[PBEsol] ScZr2NbC4 in Cmmm, orthorhombic: volume of the unit cell (16 atoms) = 193.9 Å³
[revPBE] fcc rhodium: volume of the unit cell = 56.92 Å³, number of atoms in the cell = 4